DFT results

crystal	space group	method	wavenumber of the highest-lying longitudinal polar phonon [cm⁻¹]
Ba2 Bi1 La1 O6	No. 148	r2SCAN	614
Ba3InCl3F6	P63/m	r2SCAN	452